DFT results

compound & space group & system & method & remark & result \\
\hline
Pt$_{2}$RhAl & #69 & - & r2SCAN meta-GGA & - & states at Fermi level with spin-orbit coupling 0.60 per eV per atom; cohesive energy with spin-orbit coupling 5.45 eV/atom \\
Sr$_{3}$Ga$_{2}$O$_{6}$ & #148 & - & HSE06 hybrid DFT & - & calculated band gap 4.44 eV \\
MgLa$_{2}$Ag & #225 & - & AM05 & - & volume 28.3 Å³ per atom \\
La2Ir4PdAs3 & P-4m2 & - & r2SCAN meta-GGA & - & states at Fermi level with spin-orbit coupling 0.31 per eV per atom \\
Cu2CoSeO6 & P-1, triclinic & - & r2SCAN+U & - & nearest neighbours (Se–O) 1.75 Å; nearest neighbours (Cu–O) 1.91 Å; nearest neighbours (Co–O) 2.00 Å \\
Ca$_{9}$B$_{2}$C$_{4}$Cl$_{8}$ & #63 & - & r2SCAN meta-GGA & - & mean Bader charge (Ca) 1.51 e; mean Bader charge (B) 1.61 e; mean Bader charge (C) -2.50 e; mean Bader charge (Cl) -0.85 e \\
LaCoPN & #129 & - & r2SCAN meta-GGA & metallic, and in good metals electrons carry most of the heat & bulk over shear modulus 1.71; longitudinal sound speed 6.47 km/s; transverse sound speed 3.71 km/s; mean sound speed 4.12 km/s; Debye temperature 503 K; minimum lattice thermal conductivity 1.3 W/(m K) \\
BiCuS & #1 & at a temperature of 300 K & r2SCAN meta-GGA & - & lattice thermal conductivity 0.91 W/(m K); isotopically pure lattice thermal conductivity 0.92 W/(m K); lattice thermal conductivity in 100 nm grains 0.83 W/(m K); lattice thermal diffusivity 0.56 mm²/s; isochoric heat capacity 1.64 MJ/(m³ K); heat capacity weighted anharmonic linewidth percent of frequency 5.6 \\